Computed values

Calculations on ordered CdTe0.5Se0.25S0.25 (I-42m) with r2SCAN+rVV10 yield a unit-cell volume (16 atoms) of 487.4 Å³ and a volume per atom of 30.46 Å³.
With PBEsol, we obtain for ordered Fr2Sb0.5As2.5 (Cm) a unit-cell volume of 839.9 Å³ and a number of atoms in the cell of 20.
Calculations on Ra3TiS5 (I4/mcm) with r2SCAN+rVV10 yield a unit-cell volume of 1053 Å³ and a number of atoms in the cell of 36.
With PBEsol, we obtain for β-diplatinum silicide a unit-cell volume (9 atoms) of 129.3 Å³.
With r2SCAN+rVV10, we obtain for TlScAlF7 (P-1) a unit-cell volume (Z = 2) of 279.4 Å³.
Calculations on monoclinic lithium metaborate with PBE+D3 yield a unit-cell volume of 147.0 Å³, a number of atoms in the cell of 16 and a volume per atom of 9.190 Å³.
Calculations on zinc-blende mercury(II) telluride with PBE+D4 yield a unit-cell volume (8 atoms) of 280.7 Å³.
With r2SCAN, we obtain for Y2ScIn2 (Immm) a unit-cell volume (Z = 2) of 276.9 Å³ and a volume per atom of 27.69 Å³.